Calculated properties

ScZr3F15 (space group R-3c, rhombohedral), at 300 K; DFT-r2SCAN; median mean free path of heat carriers 7.8 nm; v_median of heat-carrying phonons 2.7 km s⁻¹; median phonon lifetime (heat-carrying modes) 2.6 ps
Ca2SiSe4 (space group Ama2, orthorhombic), at 300 K; r2SCAN+rVV10; median mean free path of heat carriers 1.7 nm; v_median of heat-carrying phonons 1.5 km s⁻¹; median phonon lifetime (heat-carrying modes) 1.4 ps
GaAlO3 (space group Pna2_1, orthorhombic), at 600 K; DFT-r2SCAN; median mean free path of heat carriers 10 nm; v_median of heat-carrying phonons 3.9 km s⁻¹; median phonon lifetime (heat-carrying modes) 2.8 ps
CaMnSnO4 (space group Imma, orthorhombic), at 300 K; r2SCAN+U; median mean free path of heat carriers 41 nm; v_median of heat-carrying phonons 3.3 km s⁻¹; median phonon lifetime (heat-carrying modes) 11 ps
BaCu(CO3)F2 (space group P63/m), at 300 K; DFT-r2SCAN; median mean free path of heat carriers 16 nm; v_median of heat-carrying phonons 2.4 km s⁻¹; median phonon lifetime (heat-carrying modes) 5.8 ps
KMnBi (space group P4/nmm), at 300 K; r2SCAN+rVV10; median mean free path of heat carriers 43 nm; v_median of heat-carrying phonons 1.5 km s⁻¹; median phonon lifetime (heat-carrying modes) 27 ps
Sr2GdO4 (space group Pbam), at 300 K; DFT-r2SCAN; median mean free path of heat carriers 24 nm; v_median of heat-carrying phonons 2.5 km s⁻¹; median phonon lifetime (heat-carrying modes) 8.8 ps
GePS (space group Pnna), at 600 K; r2SCAN+rVV10; median mean free path of heat carriers 30 nm; v_median of heat-carrying phonons 2.6 km s⁻¹; median phonon lifetime (heat-carrying modes) 11 ps
cubic BAs, at 300 K; DFT-r2SCAN; median mean free path of heat carriers 1300 nm; v_median of heat-carrying phonons 3.6 km s⁻¹; median phonon lifetime (heat-carrying modes) 260 ps
CsCrP2O7 (space group P21/c), at 600 K; r2SCAN+U; median mean free path of heat carriers 2.0 nm; v_median of heat-carrying phonons 1.9 km s⁻¹; median phonon lifetime (heat-carrying modes) 1.6 ps
Y2MoO5 (space group Pnma), at 300 K; r2SCAN+U; median mean free path of heat carriers 48 nm; v_median of heat-carrying phonons 3.8 km s⁻¹; median phonon lifetime (heat-carrying modes) 12 ps
Y5AgSe8 (space group F-43m, cubic), at 600 K; r2SCAN+rVV10; median mean free path of heat carriers 19 nm; v_median of heat-carrying phonons 1.7 km s⁻¹; median phonon lifetime (heat-carrying modes) 8.7 ps
In2AlVO6 (space group R3), at 600 K; r2SCAN+U; median mean free path of heat carriers 22 nm; v_median of heat-carrying phonons 3.4 km s⁻¹; median phonon lifetime (heat-carrying modes) 5.4 ps
ZnAl2Te2Se2 (space group P1, triclinic), at 300 K; r2SCAN+rVV10; median mean free path of heat carriers 110 nm; v_median of heat-carrying phonons 2.1 km s⁻¹; median phonon lifetime (heat-carrying modes) 46 ps
TlSrF5 (space group C2/c), at 300 K; DFT-r2SCAN; median mean free path of heat carriers 4.3 nm; v_median of heat-carrying phonons 2.0 km s⁻¹; median phonon lifetime (heat-carrying modes) 2.1 ps
CaNb2O6 (space group C2/m, monoclinic), at 300 K; DFT-r2SCAN; median mean free path of heat carriers 24 nm; v_median of heat-carrying phonons 3.2 km s⁻¹; median phonon lifetime (heat-carrying modes) 7.2 ps
Cu4HfTe4 (space group I-42m, tetragonal), at 600 K; r2SCAN+rVV10; median mean free path of heat carriers 36 nm; v_median of heat-carrying phonons 1.9 km s⁻¹; median phonon lifetime (heat-carrying modes) 18 ps
Ba2YF7 (space group P2_1/c, monoclinic), at 300 K; DFT-r2SCAN; median mean free path of heat carriers 18 nm; v_median of heat-carrying phonons 2.3 km s⁻¹; median phonon lifetime (heat-carrying modes) 5.5 ps
Li4Al3Ge3O12I sodalite, at 300 K; DFT-r2SCAN; median mean free path of heat carriers 100 nm; v_median of heat-carrying phonons 2.6 km s⁻¹; median phonon lifetime (heat-carrying modes) 31 ps
SrMgTe2 (space group R-3m, rhombohedral), at 300 K; r2SCAN+rVV10; median mean free path of heat carriers 11 nm; v_median of heat-carrying phonons 1.8 km s⁻¹; median phonon lifetime (heat-carrying modes) 6.2 ps
half-Heusler HfRhBi, at 600 K; DFT-r2SCAN; median mean free path of heat carriers 25 nm; v_median of heat-carrying phonons 2.1 km s⁻¹; median phonon lifetime (heat-carrying modes) 9.2 ps
MnHfO4 (space group P2/c), at 300 K; r2SCAN+U; median mean free path of heat carriers 5.9 nm; v_median of heat-carrying phonons 2.6 km s⁻¹; median phonon lifetime (heat-carrying modes) 2.7 ps
ZnCoF6 (space group R-3, rhombohedral), at 600 K; r2SCAN+U; median mean free path of heat carriers 8.7 nm; v_median of heat-carrying phonons 3.2 km s⁻¹; median phonon lifetime (heat-carrying modes) 2.9 ps
Ba2SiS4 (space group P21/m), at 300 K; r2SCAN+rVV10; median mean free path of heat carriers 23 nm; v_median of heat-carrying phonons 2.0 km s⁻¹; median phonon lifetime (heat-carrying modes) 9.7 ps